crystal & space group & theory & remark & result \\
\hline
ScNbNi$_{2}$Sn$_{2}$ & R3m, No. 160 & r2SCAN + spin-orbit coupling & The undoped crystal's own electrons and holes change the coefficient by 10 μV/K or more up to 10¹⁹ per cm³ at 600 K and up to 10²⁰ at 900 K, and the second set's often at heavier doping and lower temperature too. Those values, of which some even have their sign reversed, hang on the gap, and on giving electrons and holes the same relaxation time. HSE06 gives these bands a gap of 0.60 eV & undoped conductivity σ divided by scattering time τ at 300 K 0.00027 ×10¹⁸ per Ω m s; undoped conductivity σ divided by scattering time τ at 600 K 0.11 ×10¹⁸ per Ω m s; undoped conductivity σ divided by scattering time τ at 900 K 0.97 ×10¹⁸ per Ω m s \\
palladinite (palladous oxide) & - & r2SCAN + spin-orbit coupling & The undoped crystal's own electrons and holes change the coefficient by 10 μV/K or more up to 10²¹ per cm³ at 300 K, up to 10²¹ at 600 K and up to 10²¹ at 900 K, and the second set's often at heavier doping and lower temperature too. Those values hang on the overlap, and on giving electrons and holes the same relaxation time. r2SCAN can close a real gap & intrinsic electrical conductivity in the a direction divided by the relaxation time at 300 K 39 ×10¹⁸ per Ω m s; intrinsic electrical conductivity in the a direction divided by the relaxation time at 600 K 48 ×10¹⁸ per Ω m s; intrinsic electrical conductivity in the a direction divided by the relaxation time at 900 K 57 ×10¹⁸ per Ω m s; undoped electrical conductivity over relaxation time along the c axis at 300 K 25 ×10¹⁸ per Ω m s; undoped electrical conductivity over relaxation time along the c axis at 600 K 34 ×10¹⁸ per Ω m s; undoped electrical conductivity over relaxation time along the c axis at 900 K 43 ×10¹⁸ per Ω m s \\